Simulation summary

According to HSE06 hybrid DFT, trigonal AlF$_6$HgRb (No. 149) has a unit cell volume (9 atoms) of 161.2 Å³ and a volume per atom of 17.91 Å³.

According to r2SCAN+rVV10, triclinic GeS$_4$ (No. 1) has a unit cell volume of 1074 Å³ and a number of formula units Z of 8.

At the vdW-DF-C09 level, hexagonal CuGeSr (No. 194) shows a cell volume V (6 atoms) of 137.7 Å³ and a volume per atom of 22.95 Å³.

According to r2SCAN+rVV10, monoclinic GeHNaO$_3$ (No. 4) has a conventional cell volume of 137.9 Å³, a number of atoms in the cell of 12 and a volume per atom of 11.49 Å³.

According to r2SCAN+rVV10, NaVBr3 (R32) has a unit cell volume (hexagonal axes, 60 atoms) of 1568 Å³.

At the HSE06 hybrid DFT level, monoclinic Cl$_2$K$_3$N$_4$Na (No. 8) shows a unit cell volume of 450.2 Å³, a number of formula units Z of 2 and a volume per atom of 22.51 Å³.

At the DFT (PBE) level, TiNbO4 (Cmmm) shows a volume of the unit cell (Z = 2) of 136.2 Å³.

According to r2SCAN+rVV10, Cs2MgHfS4 (Fddd) has a unit-cell volume (64 atoms) of 2110 Å³.

At the r2SCAN meta-GGA level, tetragonal ordered SnSe$_{0.5}$Te$_{0.5}$ (No. 123) shows a unit cell volume (4 atoms) of 119.7 Å³.

According to r2SCAN meta-GGA, BaMoN2 (P4/nmm) has a volume of the conventional unit cell (Z = 2) of 132.4 Å³ and a volume per atom of 16.55 Å³.

According to r2SCAN meta-GGA, AgGaSi2As2P2 (P-4) has a volume of the conventional unit cell (16 atoms) of 333.9 Å³.

According to DFT (PBEsol), hexagonal AuC$_2$Nb$_4$Zn (No. 187) has a unit cell volume of 115.5 Å³ and a number of formula units Z of 1.

According to r2SCAN meta-GGA, tetragonal In$_2$N$_7$P$_3$ (No. 113) has a cell volume of 260.4 Å³, a number of formula units Z of 2 and a volume per atom of 10.85 Å³.

At the DFT (PBEsol) level, tetragonal BeCd$_4$S$_5$ (No. 119) shows a volume of the conventional unit cell of 447.2 Å³, a number of formula units Z of 2 and a volume per atom of 22.36 Å³.

At the r2SCAN meta-GGA level, A15 Nb$_3$Pb shows a unit-cell volume (Z = 2) of 153.4 Å³.

At the r2SCAN meta-GGA level, monoclinic CeFeSb$_2$ (No. 12) shows a volume of the unit cell (16 atoms) of 396.0 Å³ and a volume per atom of 24.75 Å³.